{"compound": "HfNi4S4", "space_group": "I-42m", "system": "+1% biaxial strain in the (110) plane", "method": "PBEsol+DMFT", "Sommerfeld parameter γ [mJ/(mol K²)]": 67.482}
{"compound": "W₃Mo", "space_group": "P4/mmm, no. 123", "method": "PBEsol+DMFT", "Sommerfeld parameter γ [mJ/(mol K²)]": 5.280}
{"compound": "V2CGe", "space_group": "P63/mmc", "method": "PBEsol+DMFT", "Sommerfeld parameter γ [mJ/(mol K²)]": 8.128, "experiment": "Sommerfeld coefficient = 19 mJ/(mol K²) (MAX phase, low-temperature heat capacity)"}
{"compound": "Nb₆IrCo", "space_group": "I4/mmm, no. 139", "system": "using the V₆IrCo cell parameters", "method": "PBEsol+DMFT", "Sommerfeld parameter γ [mJ/(mol K²)]": 15.304}
{"compound": "TaFePtPd", "space_group": "I-4m2", "system": "-2% biaxial strain in the (001) plane", "method": "PBEsol+DMFT", "Sommerfeld parameter γ [mJ/(mol K²)]": 38.304}
{"compound": "Ta₆VFe", "space_group": "Fmmm, no. 69", "method": "PBEsol+DMFT", "Sommerfeld parameter γ [mJ/(mol K²)]": 23.800}
{"compound": "WRu₂ (001) surface", "space_group": "I4₁/amd, no. 141", "system": "film thickness 5.9 Å", "method": "PBEsol+DMFT", "Sommerfeld parameter γ [mJ/(mol K²)]": 10.920}
{"compound": "NbCo₂Zn", "space_group": "Fm3̄m, no. 225", "system": "+2.4% biaxial strain parallel to (001)", "method": "PBEsol+DMFT", "Sommerfeld parameter γ [mJ/(mol K²)]": 17.364}
{"compound": "SrLaCoH₆", "space_group": "F4̄3m, no. 216", "method": "PBEsol+DMFT", "Sommerfeld parameter γ [mJ/(mol K²)]": 24.534}
{"compound": "Mg₄Ta₂Pd₃Ir₃", "space_group": "P4/mmm, no. 123", "method": "PBEsol+DMFT", "Sommerfeld parameter γ [mJ/(mol K²)]": 18.42}
{"compound": "PbTi2ZrO6", "space_group": "Fm-3m", "system": "at 8 GPa", "method": "PBEsol+DMFT", "Sommerfeld parameter γ [mJ/(mol K²)]": 17.16}
{"compound": "AgCu4CoSn2", "space_group": "Pmm2", "system": "+1% biaxial strain in the (010) plane", "method": "PBEsol+DMFT", "Sommerfeld parameter γ [mJ/(mol K²)]": 25.464}
{"compound": "Ru₄Al₃Ge", "space_group": "P4/mmm, no. 123", "method": "PBEsol+DMFT", "Sommerfeld parameter γ [mJ/(mol K²)]": 15.704}
{"compound": "ZrCoNiSi₂", "space_group": "I4̄m2, no. 119", "method": "PBEsol+DMFT", "Sommerfeld parameter γ [mJ/(mol K²)]": 17.835}
{"compound": "Sc2Co3PtAg2", "space_group": "Fmmm", "method": "PBEsol+DMFT", "Sommerfeld parameter γ [mJ/(mol K²)]": 72.344}
{"compound": "Nb₂GaC MAX phase", "space_group": "P6₃/mmc, no. 194", "system": "+0.8% biaxial strain parallel to (101̄0)", "method": "PBEsol+DMFT", "Sommerfeld parameter γ [mJ/(mol K²)]": 4.540}
{"compound": "CoAuCu", "space_group": "P3m1, no. 156", "system": "+3% biaxial strain parallel to (112̄0)", "method": "PBEsol+DMFT", "Sommerfeld parameter γ [mJ/(mol K²)]": 106.83}
{"compound": "Ti5CrN6", "space_group": "C2/m", "method": "PBEsol+DMFT", "remark": "not the ground state", "Sommerfeld parameter γ [mJ/(mol K²)]": 32.60}
{"compound": "Rh₃CuAl₄", "space_group": "Pmmm, no. 47", "method": "PBEsol+DMFT", "Sommerfeld parameter γ [mJ/(mol K²)]": 7.384}
{"compound": "Zr3Pd4In2", "space_group": "P-3m1", "method": "PBEsol+DMFT", "Sommerfeld parameter γ [mJ/(mol K²)]": 10.251}
{"compound": "Sc₂TiO", "space_group": "P6₃/mmc, no. 194", "system": "using the Sc₂ZrO cell parameters", "method": "PBEsol+DMFT", "Sommerfeld parameter γ [mJ/(mol K²)]": 14.068}
{"compound": "cubic Laves phase TaCr₂", "method": "PBEsol+DMFT", "Sommerfeld parameter γ [mJ/(mol K²)]": 8.850}
{"compound": "Pt₄Ni₅", "system": "(100) thin film, roughly 8 Å in thickness, corresponding to a {110} face of the cubic parent", "method": "PBEsol+DMFT", "Sommerfeld parameter γ [mJ/(mol K²)]": 93.78}
{"compound": "Ta2Ti2CN", "space_group": "P3m1", "method": "PBEsol+DMFT", "Sommerfeld parameter γ [mJ/(mol K²)]": 15.528}